Computed values

Q: What does r²SCAN with HSE06 band edges give for the ZrNi2Si2/6H-SiC (000-1) metal-semiconductor junction (remark: this method failed its lab check)?
A: The barrier height ΦBn is 1.78 eV and the barrier height ΦBp is 1.13 eV.

Q: What does r²SCAN+rVV10 give for the neutral point defect V_Te in hexagonal CdTe (Te-rich limit)?
A: The energy of formation is 2.85 eV.

Task: estimate the DFT-HSE06 result for Pb4CdSTe4 [R-3m] (+1% uniaxial strain along [1-100]).
Answer: lattice constant a 4.498 angstrom, unit-cell parameter c 54.44 angstrom, ρ_calc 7.802 g cm⁻³, average nearest-neighbor distance ⟨dNN⟩ 3.104 angstrom, minimum first-shell distance around S 3.019 angstrom and distance from sulfur to the furthest atom in its first coordination sphere 3.063 angstrom

Q: What does r²SCAN with HSE06 band edges give for IrSc/alumina (remark: a learned potential made the glass; doubtful)?
A: The barrier height ΦBp is 4.75 eV.